First-principles data

When monoclinic silver tellurate (Ag₂TeO₄) (C2/m, monoclinic) (T = 600 K) is calculated with r2SCAN, the median group speed of heat-carrying modes in the direction of best heat conduction is 3.0 km/s and the median relaxation time τ of the heat carriers in the direction of maximum thermal conductivity is 0.58 ps.

We ran r²SCAN+rVV10 on MgZn4S5 (Cmc21) and found that its bulk modulus K is 76 GPa.

When tetragonal KCuO (I4/mmm, tetragonal) (T = 300 K) is calculated with r2SCAN, the lattice thermal conductivity along the a axis is 2.9 W/(m·K), the lattice thermal conductivity along the b axis is 2.9 W/(m·K) and the κL along c is 2.9 W/(m·K).

When monoclinic Ba₃Ga₃N₅ (C2/c, monoclinic) is calculated with r²SCAN+rVV10, the magnetization M is 0.00 μB per atom.